* rock-salt ILi: DFT (PBEsol) volume of the conventional unit cell (Z = 4) 205.6 Å³
* Hg3Se2Te2Zn (Pmm2): PET-OMAD-S (machine-learned potential) volume of the conventional unit cell 239.1 Å³, number of formula units Z 1
* Cd2HgSe3 (Cmc21): PET-OMAD-S (machine-learned potential) volume of the conventional unit cell (Z = 4) 680.5 Å³, volume per atom 28.35 Å³
* Ga4PtRu2 (I4/mmm): HISS+SOC volume of the conventional unit cell (Z = 2) 208.8 Å³
* SrAl (C2/m): DFT (PBEsol) volume of the conventional unit cell 285.8 Å³, number of atoms in the cell 8
* Ca4Ge5O24Sr4Ti3 (I41/a): r2SCAN meta-GGA volume of the conventional unit cell 2090 Å³, number of formula units Z 4
* Fe3LiNiO6 (C2): r²SCAN+U volume of the conventional unit cell (Z = 2) 220.7 Å³
* La3AuN3 (P4/mmm): DFT (PBEsol) volume of the conventional unit cell 125.4 Å³, number of atoms in the cell 7
* Ba5BrO15Re3 (P63cm): r2SCAN meta-GGA volume of the conventional unit cell 822.2 Å³, number of formula units Z 2, volume per atom 17.13 Å³
* L12 Pt3Ga (Pm-3m): DFT (PBEsol) volume of the conventional unit cell 58.83 Å³, number of formula units Z 1
* LaN5Sr3W (C2/c): r2SCAN meta-GGA volume of the conventional unit cell 1426 Å³, number of formula units Z 8, volume per atom 17.83 Å³
* BaFN3 (P4/nmm): r2SCAN meta-GGA volume of the conventional unit cell (Z = 2) 166.1 Å³
* Mn2N2PSr (P21): r2SCAN meta-GGA volume of the conventional unit cell (Z = 2) 212.2 Å³
* CdZn5Se3S3 (P1): HSE06 hybrid DFT volume of the conventional unit cell 268.7 Å³, number of formula units Z 1
* Ca7NaSe16Sn4 (C2/m): HSEsol volume of the conventional unit cell (Z = 2) 1567 Å³
* AuNaSe2 (C2/m): MACE-MPA-0 (machine-learned potential) volume of the conventional unit cell (8 atoms) 221.5 Å³
* AuTi2V (P42/mmc): r2SCAN meta-GGA volume of the conventional unit cell 127.1 Å³, number of formula units Z 2, volume per atom 15.89 Å³
* GeO4Si (Pmmm): PBE+D3 volume of the conventional unit cell (12 atoms) 106.6 Å³
* L10 NiZn (P4/mmm): DFT (PBE) volume of the conventional unit cell 24.20 Å³, number of atoms in the cell 2
* Pb5S2Se3 (Immm): r²SCAN+SOC volume of the conventional unit cell 563.4 Å³, number of atoms in the cell 20, volume per atom 28.17 Å³
* GeNbTi (P3m1): DFT (PBEsol) volume of the conventional unit cell (Z = 1) 50.87 Å³
* Bi3CsSe5 (Pnma): r²SCAN+D4 volume of the conventional unit cell 1178 Å³, number of formula units Z 4
* Ga2SbSe (C2/m): SG4 volume of the conventional unit cell (8 atoms) 170.3 Å³, volume per atom 21.29 Å³
* CaSiO3 (P21/c): r2SCAN meta-GGA volume of the conventional unit cell (Z = 8) 490.8 Å³
* BaInGaO4 (Imma): DFT (PBEsol) volume of the conventional unit cell 407.8 Å³, number of formula units Z 4
* MgZrF6 (Fm-3m): r2SCAN meta-GGA volume of the conventional unit cell 508.1 Å³, number of formula units Z 4
* ZnInBiTe (R3m): DFT-LDA volume of the conventional unit cell (hexagonal axes) 390.9 Å³, number of formula units Z 3
* AlAsGa3P2Sb (Pmm2): PET-OMat-S (machine-learned potential) volume of the conventional unit cell 189.1 Å³, number of formula units Z 1, volume per atom 23.63 Å³
* Chevrel phase InMo6Se8 (R-3): r2SCAN meta-GGA volume of the conventional unit cell (hexagonal axes, Z = 3) 977.0 Å³
* HfZrS4 (R-3m): r²SCAN+rVV10 volume of the conventional unit cell (hexagonal axes) 343.1 Å³, number of formula units Z 3
* BaNa2Nb2O7 (I4/mmm): r2SCAN meta-GGA volume of the conventional unit cell 327.4 Å³, number of formula units Z 2
* TaIrCuIn (F-43m): WC volume of the conventional unit cell 252.3 Å³, number of formula units Z 4, volume per atom 15.77 Å³